Simulation summary

germanium-antimony-tellurium glass (12 at.% Ge, 48 at.% Sb and 40 at.% Te)
functional: r²SCAN+rVV10
remark: a learned potential made the glass; this method failed its lab check; its conductivities tend to be low
Allen–Feldman (AF) thermal conductivity at T = 300 K: 0.151 W/mK
thermal diffusivity a (T = 300 K): 0.125 mm²/s

Al₂₂.₃Sc₈.₅Si₇.₇O₆₁.₅ glass
functional: r²SCAN+rVV10
remark: a learned potential made the glass; this method failed its lab check; its conductivities tend to be low
Allen–Feldman (AF) thermal conductivity at T = 300 K: 1.21 W/mK
thermal diffusivity a (T = 300 K): 0.526 mm²/s